DFT results

Na5NiSO2 (P4/mmm) by LDA (remark: other calculations of this phase find no net moment) -> total spin moment per formula unit 1.00 μB
SiH2Te (P21/c) by r2SCAN+D4 -> magnetic moment 0.00 μB/formula unit